Calculations on hole carriers in stannite CuZn<sub>2</sub>GaSe<sub>4</sub> with r2SCAN + SOC (remark: The undoped crystal's own electrons and holes change the coefficient by 10 μV/K or more up to 10¹⁸ per cm³ at 900 K, and the second set's often at heavier doping and lower temperature too. Those values hang on the gap, and on giving electrons and holes the same relaxation time. r2SCAN usually makes a gap too narrow. HSE06 gives these bands a gap of 1.73 eV) yield a thermopower S with 1e+18 carriers/cm³ at 900 K of 687 μV K⁻¹, a thermopower S with 1e+19 carriers/cm³ at 900 K of 539 μV K⁻¹, a thermopower S with 1e+20 carriers/cm³ at 900 K of 345 μV K⁻¹ and a thermopower S with 1e+21 carriers/cm³ at 900 K of 171 μV K⁻¹.
Calculations on Na<sub>5</sub>AgS<sub>3</sub> (C2/c) with HSE06 hybrid DFT yield a calculated minimum direct energy gap of 2.56 eV and a calculated SOC-corrected band gap of 2.56 eV.
With r2SCAN meta-GGA, we obtain for MgCo<sub>6</sub>As<sub>3</sub>P (Amm2) an average Mg Bader charge of 1.67 e, an average Co Bader charge of 0.11 e, an average As Bader charge of -0.55 e and an average P Bader charge of -0.69 e.
Calculations on SrPb<sub>2</sub>O<sub>2</sub>I<sub>2</sub> (C2/m) with optB88-vdW yield a volume of 30.1 Å^3/atom.